DFT results

sulvanite (Cu<sub>3</sub>VS<sub>4</sub>), interstitial vanadium, in the growth that favours it most
functional: r2SCAN with HSE06 band edges
formation energy with Fermi level at valence band top (charge 0): 2.82 eV

Tl<sub>2</sub>Cu(SeO<sub>3</sub>)<sub>2</sub> [C2/m, No. 12]
functional: HSE
theoretical band gap: 2.83 eV

ZnO, complex of an O vacancy and Mg replacing Zn
functional: HSE
transition level above valence band (+2/0): 1.76 eV
transition level below conduction band (+2/0): 0.77 eV

Y<sub>2</sub>Ni<sub>3</sub>AgSn<sub>4</sub> [P-4m2, No. 115]
functional: r²SCAN
states at Fermi level with spin-orbit coupling: 0.42 per eV per atom

orthorhombic Pd<sub>2</sub>B (010) deposited on orthorhombic YF<sub>3</sub> (010), lattice match 2
functional: r2SCAN+rVV10
remark: this method failed a lab check: work of separation
work of separation: 0.429 J/m²

PbP2O6 [P21/c], neutral H interstitial, 72-atom cell
functional: HSE
theoretical widest gap near the Fermi level: 4.683 eV
theoretical gap between filled and empty levels: 1.046 eV
net spin moment of the cell: 1 μB
largest spin moment on one atom: 0.241 μB

Mn<sub>2</sub>CoGe [Imm2, No. 44], isolated As solute atom
functional: r²SCAN
remark: it replaces Ge; with a chemical potential of -0.23 eV for the replaced atom
heat of solution from its element: 0.05 eV

Sr<sub>7</sub>Bi<sub>3</sub>O<sub>2</sub> [I4/mmm, No. 139], (103) surface plane, terminated by half a plane of Bi over Sr
functional: r2SCAN+rVV10
surface energy: 0.59 J/m²